First-principles data

the (110) Zr₂TiNbN₄ surface (P4mm) (film thickness 6.7 Å) was studied in r2SCAN meta-GGA, where its mean NN distance equals 2.131 Å, its slab thickness d between the centres of the outermost atoms equals 4.724 Å and its min. internuclear distance equals 1.987 Å.

The (010) surface of Zr2ZnSi (Amm2) (7.6 Å film) was studied in r2SCAN meta-GGA, where its mean NN distance equals 2.593 Å, its slab thickness d between the centres of the outermost atoms equals 5.953 Å and its min. internuclear distance equals 2.436 Å.